compound, symmetry, functional, remark, result
orthorhombic H2KP, Imm2, DFT (PBEsol), -, unit cell volume 156.0 Å³; number of formula units Z 2
orthorhombic perovskite barium titanate, -, DFT (PBE), -, unit cell volume (Z = 2) 135.5 Å³
tetragonal sulfur difluoride (SF2), P41212, r2SCAN+D4, -, unit cell volume (Z = 4) 215.6 Å³
Eu2CN2Cl2, C2/m, DFT (PBEsol), -, unit cell volume 271.9 Å³; number of atoms in the cell 14
monoclinic C5H9NO2PbS, P21, r2SCAN+rVV10, -, unit cell volume 367.5 Å³; number of formula units Z 2
tetragonal Co6LuScTi4, I4/mmm, DFT (PBEsol), -, unit cell volume 326.8 Å³; number of atoms in the cell 24
tetragonal GaSiV4, P4/mmm, DFT (PBEsol), -, unit cell volume 78.39 Å³; number of formula units Z 1
monoclinic indium niobate (InNbO4), P2/c, r2SCAN meta-GGA, -, unit cell volume 145.1 Å³; number of atoms in the cell 12
MgTiFe4, F-43m, PET-OMat-S (machine-learned potential), -, unit cell volume 309.8 Å³; number of atoms in the cell 24
Ti3WCo2, P4/mmm, r2SCAN meta-GGA, -, unit cell volume 83.64 Å³; number of atoms in the cell 6
tetragonal BrCl6CuK2, I4/mmm, r2SCAN meta-GGA, -, unit cell volume (20 atoms) 572.3 Å³; volume per atom 28.61 Å³
tetragonal aluminum tantalate (AlTaO4), P-421m, r2SCAN meta-GGA, -, unit cell volume 123.7 Å³; number of formula units Z 2
orthorhombic FeV5, Cmmm, MACE-MPA-0 (machine-learned potential), -, unit cell volume 154.4 Å³; number of formula units Z 2; volume per atom 12.87 Å³
trigonal S2Te4Ti3, P3m1, r2SCAN+rVV10, -, unit cell volume (Z = 1) 223.3 Å³
CdZnSe2, P-4m2, PBEsol+U, -, unit cell volume (4 atoms) 99.80 Å³
CaAl3, Pmmn, r2SCAN meta-GGA, -, unit cell volume 170.7 Å³; number of atoms in the cell 8
triclinic AgI3O9Pd, P-1, HSE06 hybrid DFT, it relaxed far from the starting structure, unit cell volume 474.6 Å³; number of formula units Z 2
hexagonal Ba3Rb, P63/mmc, DFT (PBEsol), -, unit cell volume 513.3 Å³; number of formula units Z 2
K2NiF4-type F4FeK2, -, r2SCAN+rVV10, -, unit cell volume (14 atoms) 218.8 Å³; volume per atom 15.63 Å³
trigonal AsGa2InN2, P3m1, r2SCAN+D4, -, unit cell volume 96.47 Å³; number of formula units Z 1
monoclinic Bi5SbSe4Te5, Cm, GFN1-xTB (tight binding), -, unit cell volume 844.5 Å³; number of formula units Z 2
trigonal ordered Mg0.2Hg0.8S, P3m1, r2SCAN meta-GGA, -, unit cell volume (20 atoms) 509.1 Å³; volume per atom 25.46 Å³
orthorhombic nickel selenate (NiSeO4), Cmcm, r2SCAN+rVV10, -, unit cell volume 272.6 Å³; number of formula units Z 4; volume per atom 11.36 Å³
tetragonal AuSbSr2, P4/mmm, vdW-DF3-opt1, -, unit cell volume (Z = 1) 116.9 Å³; volume per atom 29.21 Å³
Ca6Cd2O, C2/m, r2SCAN+rVV10, -, unit cell volume (Z = 2) 495.0 Å³
triclinic C18H11BrN3O4Re, P-1, r2SCAN+rVV10, -, unit cell volume 854.2 Å³; number of formula units Z 2
rhombohedral AgLi3Ni3O8, R-3m, PET-OMat-S (machine-learned potential), -, "unit cell volume (hexagonal axes, 45 atoms) 440.9 Å³"
C15 Co2Hf, -, r2SCAN meta-GGA, -, unit cell volume 327.1 Å³; number of formula units Z 8; volume per atom 13.63 Å³
rock-salt SnSe, Fm-3m, DFT (PBEsol), -, unit cell volume (Z = 4) 210.4 Å³
tetragonal Al8Cu4Y, I4/mmm, DFT (PBE), -, unit cell volume (Z = 2) 400.3 Å³
BiCu3S3, R-3, PET-OMAD-S+D3(BJ) (machine-learned potential), -, unit cell volume (hexagonal axes) 719.4 Å³; number of formula units Z 6
3R-copper indium oxide, -, r2SCAN meta-GGA, -, "unit cell volume (hexagonal axes, 12 atoms) 164.1 Å³"